Simulation summary

monoclinic chromium pentafluoride in C2/c was studied in r²SCAN+U+rVV10, where its unit cell volume equals 284.6 Å³, its number of atoms in the cell equals 24 and its volume per atom equals 11.86 Å³.

Within PET-MAD-S 1.6 (machine-learned potential), Sr2Sb in I4/mmm is found to have a volume of the unit cell (12 atoms) of 446.2 Å³.

Ba4Hf3O10 in I4/mmm was studied in DFT (PBE), where its unit cell volume equals 536.2 Å³, its number of formula units Z equals 2 and its volume per atom equals 15.77 Å³.

Within r2SCAN meta-GGA, rhombohedral ZnAlPS in R3m is found to have a unit cell volume (hexagonal axes) of 240.2 Å³, a number of formula units Z of 3 and a volume per atom of 20.02 Å³.

Within MACE-MPA-0 (machine-learned potential), PbZnAsI in Pmm2 is found to have a volume of the conventional unit cell (4 atoms) of 142.1 Å³.

trigonal Li₂Zn₃P₂H₂ in P3m1 was studied in r2SCAN meta-GGA, where its unit cell volume (Z = 8) equals 1246 Å³.

Within r2SCAN meta-GGA, orthorhombic La₂Pd₄Cu₃ in Cmce is found to have a volume of the conventional unit cell (Z = 4) of 646.2 Å³.

monoclinic Pt₄AgB in C2/c was studied in r2SCAN meta-GGA, where its unit cell volume (24 atoms) equals 349.4 Å³ and its volume per atom equals 14.56 Å³.